Calculated properties

| crystal | space group | system | functional | remark | result | measured |
|---|---|---|---|---|---|---|
| trigonal V1 W1 Zn1 | P3m1 | - | r2SCAN meta-GGA | - | density of states within about 0.2 eV of the Fermi energy 0.726 states/eV per atom; mean Fermi speed 3.130 10⁵ m/s | - |
| tetragonal As3 Hf1 Sc2 | I4/mmm | - | LAK | - | density of states within about 0.2 eV of the Fermi energy 0.254 states/eV per atom | - |
| tetragonal Fe2 Mn1 Pt3 | P4/mmm | - | DFT-LDA | not the ground state | density of states within about 0.2 eV of the Fermi energy 1.079 states/eV per atom; DOS spin polarization near EF -31.78 %; maximum atom-resolved spin moment 3.551 μ_B | - |
| Lu1 Sn2 | - | slab model of the (001) surface, about 8 Å thick | HSE06 hybrid DFT | - | density of states within about 0.2 eV of the Fermi energy 0.403 states/eV per atom | - |
| cubic Cu1 La1 Sn1 | F4̄3m | - | MS2 | - | density of states within about 0.2 eV of the Fermi energy 0.117 states/eV per atom | - |
| orthorhombic N5 Sc4 Zr1 | Immm | - | GGA-PBEsol | - | density of states within about 0.2 eV of the Fermi energy 0.140 states/eV per atom; VRH shear modulus G 172.8 GPa; Hill-averaged Young's modulus 412.9 GPa; VRH Poisson's ratio 0.195; speed of sound (longitudinal, polycrystalline) 9.516 km s⁻¹; transverse acoustic velocity vT in polycrystalline form 5.858 km s⁻¹ | - |
| Ti2YS | R3m | - | r2SCAN+SOC | - | density of states within about 0.2 eV of the Fermi energy 1.157 states/eV per atom; mean Fermi speed 1.774 10⁵ m/s | - |
| trigonal Li2 Pt1 Y3 | P3̄m1 | on the lattice of Y3PtZn2 | LAK | - | density of states within about 0.2 eV of the Fermi energy 0.558 states/eV per atom | - |
| tetragonal Ta2 V1 | P4/nmm | - | GAM | - | density of states within about 0.2 eV of the Fermi energy 1.484 states/eV per atom | - |
| hexagonal Al1 Ir1 La1 | P6̄2m | - | r2SCAN meta-GGA | - | density of states within about 0.2 eV of the Fermi energy 0.666 states/eV per atom | - |
| tetragonal Mn1 Te1 | P4/nmm | on the lattice of CoTe | HSE06 hybrid DFT | - | density of states within about 0.2 eV of the Fermi energy 0.440 states/eV per atom; DOS spin polarization near EF -27.07 %; maximum atom-resolved spin moment 4.014 μ_B | unstrained Mn1 Te1 (NiAs type, P63/mmc): ordered moment = 5 μB (for Mn) |
| hexagonal Pb1 Ti3 | P6₃/mmc | - | r2SCAN meta-GGA | - | density of states within about 0.2 eV of the Fermi energy 1.107 states/eV per atom | - |